DD-r²SCANH with spin-orbit coupling run on AgGaSeS (space group Cc, No. 9) finished: excess of the least direct gap over the band gap by DD-r2SCANH = 0.00 eV
HSE06 run on Rb3U4O12 (space group R-3m, No. 166) finished: calculated band gap = 2.97 eV
r²SCAN+rVV10 run on Rb2TcI2Cl4 (space group I4/mmm) finished: electrons per atom (filled shells, Cl 3p) = 5.5, band centre from the valence band top (filled shells, Cl 3p) = -2.47 eV
PBEsol run on Al3PAs2 (space group Imm2, No. 44) finished: hole mass (harmonic mean over directions) = 0.271 m_e, shear modulus (Hill average) = 41.56 GPa, Young's modulus (Hill average) = 105.7 GPa, Poisson's ratio (Hill average) = 0.271, Vickers hardness (empirical estimate) = 6.276 GPa